{"compound": "C6H8BrNO", "space_group": "P21/c, no. 14", "method": "r2SCAN with spin–orbit coupling", "valence-band spin splitting [meV]": 0.00, "linear spin-splitting coefficient for holes [eV Å]": 0.00, "conduction-band spin splitting Δ_c [meV]": 0.00, "spin-splitting parameter α of the conduction band [eV Å]": 0.00}